According to PET-OMat-S (machine-learned potential), MgCdBeSnS4 (space group I-4) has a cell volume (16 atoms) of 371.3 Å³. According to r2SCAN+rVV10, KCa2Br5 (space group Immm) has a cell volume (Z = 2) of 490.6 Å³ and a volume per atom of 30.66 Å³. According to r2SCAN+SOC, NbTaC (space group P2_1/m) has a unit-cell volume of 83.71 Å³ and a number of formula units Z of 2. According to DFT-r2SCAN, Li3Pd (space group Fm-3m) has a conventional cell volume (Z = 4) of 231.5 Å³ and a volume per atom of 14.47 Å³.